Computed values

With DFT-r2SCAN, we obtain for BaSi6ON8 in Imm2 (at 300 K) a 50% thermal conductivity accumulation frequency of 183 cm-1 and a 90% thermal conductivity accumulation frequency of 429 cm-1. Calculations on BaSbO(BO₃) in Pnma with DFT-r2SCAN yield a formation enthalpy of -2.46 eV per atom. Calculations on CaCoRuO₆ in P312 with r2SCAN+U yield a pressure coefficient of the band gap dE_g/dP of -7.2 meV/GPa, a calculated volumetric deformation potential of the energy gap of 0.73 eV, a calculated dE_g^dir/d ln V of 0.60 eV, a volume scaling exponent of the magnetic moment of 0.66 and a bulk modulus of 101 GPa. Calculations on the rhenium(VI) oxytetrafluoride(001) surface in C2/c (top layer O, then F and ReF₂, from the bulk band edges) with r2SCAN+rVV10 yield a surface ionization energy of 6.85 eV. Calculations on potassium nonahydridorhenate(VII) in P6̄2m with DFT-r2SCAN yield an elastic stiffness C11 of 33.3 GPa, an elastic stiffness C12 of 15.8 GPa, an elastic stiffness C13 of 12.1 GPa, an elastic stiffness C33 of 30.4 GPa and an elastic stiffness C44 of 9.8 GPa. With r2SCAN with spin–orbit coupling, we obtain for C₈H₈I₂ in P2₁/c a band gap Eg including spin-orbit coupling (r2SCAN) of 2.60 eV. Calculations on Ba3TeO6 in R-3 (at 300 K) with DFT-r2SCAN yield a κph ∥ a of 2.9 W/m-K, a b-axis lattice thermal conductivity of 2.9 W/m-K and a κph ∥ c of 2.6 W/m-K. Calculations on Mn on Ta's site in M'-LuTaO4 in P2/c with r2SCAN with HSE06 band edges (remark: further charges may be stable) yield an emission FWHM at 300 K for hole capture in charge state -2 of 0.69 eV.